Computed values

Formula; Space group; Method; Remark; Result
Bi3FeO6; P31c, #159; PBE+U; -; net moment 0.00 μB/formula unit
Ti2AuSn; I4/mmm; DFT-r2SCAN; -; net moment per formula unit 0.00 μB
LaEuO3; P3m1, #156; DFT-r2SCAN; the magnetic order is undecided; total magnetic moment 6.0 μB per formula unit
Li5Mg7Au4; P-43m, #215; DFT-r2SCAN; -; total spin moment 0.00 μB per formula unit
C3N4; R3m, #160; r²SCAN+rVV10; -; total magnetic moment 0.00 μB/formula unit
Co2Pt4AuCu; P4mm, #99; DFT-PBEsol; -; total spin moment per formula unit 4.94 μB
KNaPdC2; P-3m1, #164; r²SCAN+rVV10; -; magnetic moment 0.00 μB/formula unit
HfZrB4; Pmmm, #47; DFT-r2SCAN; -; total magnetic moment 0.00 μB/formula unit
Sr2As2O7; C2/m, #12; r²SCAN+rVV10; -; net magnetic moment 0.00 μB per formula unit
YZn2; Fd-3m; DFT-r2SCAN; -; magnetic moment per formula unit 0.00 μB
AgVCl4; Imma, #74; r²SCAN+rVV10; -; total magnetic moment per formula unit 0.00 μB
CoRh; P-6m2, #187; DFT-PBEsol; -; magnetic moment 2.32 μB per formula unit